PbPtWO6 (#149) was studied in HSE06 hybrid DFT, where its lowest zone-centre optic mode frequency (negative when imaginary) equals 33.39 1/cm. Within r2SCAN meta-GGA, LiCaAl3N4 (#88) is found to have a bulk/shear modulus ratio of 1.54, a longitudinal sound velocity of 8.97 km/s, a sound velocity v_T (shear mode) of 5.29 km/s, an average sound speed v_avg of 5.86 km/s, a Debye temperature θ_D of 783 K and a minimum phonon thermal conductivity of 2.2 W/(m·K). CeNiAl4 (Cmcm) was studied in PET-OMat-S (machine-learned potential), where its ΔE_f equals -0.54 eV per atom. Within r2SCAN+U, MnInF3 (Ama2) is found to have a separation of the two highest valence bands in the VBM spin channel of 0.02 eV. B6P2AsSb3 (P3m1) (-0.8% biaxial strain in the (10-10) plane) was studied in r2SCAN+rVV10, where its energy difference ΔE with respect to the unstrained lattice equals 2.077 meV per atom and its mean biaxial stress (tension positive) equals -2.753 GPa. Within r2SCAN+rVV10, Rb2KPdO2 (#58) is found to have a hole effective mass along the a axis of 7.4 m0, a hole eff. mass (c direction) of 12 m0 and a hole eff. mass (b direction) of 17 m0. Substitutional vanadium on the Ta site in Aurivillius-phase SrBi2Ta2O9 (#36) was studied in HSE06 hybrid DFT, where its no-phonon line energy for electron trapping by the defect in charge state 0 equals 1.89 eV, its Franck–Condon relaxation energy on electron trapping by the 0 charge state equals 1.25 eV, its average phonon energy for electron capture in charge state 0 equals 83 meV, its lower-bound Huang-Rhys factor for capture of an electron by the defect with charge 0 equals 15.1 and its classical barrier for nonradiative electron capture in the 0 charge state equals 0.08 eV. Within r2SCAN+rVV10, ordered Y2Ge0.5Si0.5Te (#10) is found to have a distance between the nearest yttrium and germanium atoms of 2.89 Å, a distance between the nearest yttrium and silicon atoms of 2.89 Å and a distance between the nearest yttrium and tellurium atoms of 3.14 Å.